| crystal | space group | theory | result |
|---|---|---|---|
| CsSiO6I | P312 | PBEsol+D3 | volume of the conventional unit cell 143.8 Å³; number of atoms in the cell 9; volume per atom 15.98 Å³ |
| Sc2PdAuGa4 | Amm2 | GGA-PBEsol | conventional cell volume (Z = 2) 269.1 Å³ |
| Ti$_{6}$IrCu | F4$_{1}$32, cubic | r²SCAN | unit cell volume 1000 Å³; number of formula units Z 8 |
| Zr$_{3}$Rh | Pm$\bar{3}$n, cubic | SevenNet-0 (machine-learned potential) | unit cell volume (8 atoms) 159.3 Å³; volume per atom 19.92 Å³ |
| Sr$_{8}$Ni$_{4}$O$_{15}$ | P$\bar{4}$m2, tetragonal | r²SCAN | unit cell volume (Z = 2) 712.8 Å³ |
| Nb$_{3}$ON$_{3}$ | I$\bar{4}$3m, cubic | r²SCAN | volume of the conventional unit cell 647.9 Å³; number of formula units Z 8 |
| NbV$_{2}$Ir$_{5}$ | Amm2, orthorhombic | HSE | cell volume (Z = 2) 225.5 Å³ |
| Ga$_{2}$SeS | P$\bar{6}$m2, hexagonal | PBE+D3(BJ) | unit cell volume 185.9 Å³; number of formula units Z 2 |
| C$_{10}$H$_{6}$B$_{2}$F$_{4}$N$_{4}$ | C2/m, monoclinic | r2SCAN+rVV10 | unit cell volume (52 atoms) 526.8 Å³; volume per atom 10.13 Å³ |
| V$_{4}$PdZn | P4/mmm, tetragonal | r²SCAN | unit cell volume 81.77 Å³; number of atoms in the cell 6 |
| CuCoBr$_{2}$I$_{2}$ | P1, triclinic | r²SCAN | unit-cell volume (Z = 1) 195.4 Å³ |
| Zn$_{2}$As$_{2}$O$_{7}$ | C2/m, monoclinic | GGA-PBEsol | cell volume V (22 atoms) 261.8 Å³ |
| half-Heusler HoNiBi | - | r2SCANh | unit cell volume (12 atoms) 261.0 Å³; volume per atom 21.75 Å³ |
| ordered Mg$_{0.5}$Cd$_{0.5}$Se | Pmn2$_{1}$, orthorhombic | GGA-PBEsol | unit-cell volume 199.8 Å³; number of atoms in the cell 8 |
| ordered In$_{0.75}$Ga$_{0.25}$Bi | P$\bar{4}$3m, cubic | r2SCAN+rVV10 | cell volume V 258.7 Å³; number of atoms in the cell 8; volume per atom 32.34 Å³ |
| MgZn2SSe2 | Cmc21 | r²SCAN | volume of the unit cell 546.5 Å³; number of atoms in the cell 24 |
| Zn$_{4}$TeSe$_{3}$ | P$\bar{4}$3m, cubic | Stillinger-Weber (force field) | unit cell volume 194.4 Å³; number of formula units Z 1 |
| Mg$_{7}$Ga$_{8}$SiSe$_{12}$S$_{8}$ | P3m1, trigonal | HSE06+D3 | conventional cell volume 762.8 Å³; number of atoms in the cell 36; volume per atom 21.19 Å³ |
| CoPdNi | I4mm, tetragonal | GGA-PBEsol | cell volume 71.41 Å³; number of atoms in the cell 6 |
| Ti$_{4}$CoAl$_{7}$ | Imm2, orthorhombic | EAM (force field) | unit-cell volume (24 atoms) 396.7 Å³ |
| Li$_{2}$VNbO$_{6}$ | R3, rhombohedral | PET-MAD-S 1.6 (machine-learned potential) | cell volume (hexagonal axes) 299.2 Å³; number of atoms in the cell 30 |
| CoPtSi$_{2}$ | Pm, monoclinic | GGA-PBEsol | unit cell volume (16 atoms) 209.6 Å³ |
| RuSbAs | Pmn2$_{1}$, orthorhombic | r²SCAN | unit-cell volume 114.9 Å³; number of atoms in the cell 6; volume per atom 19.15 Å³ |
| La$_{4}$Ga$_{2}$O | I4/mmm, tetragonal | GGA-PBEsol | cell volume V 370.5 Å³; number of formula units Z 2; volume per atom 26.47 Å³ |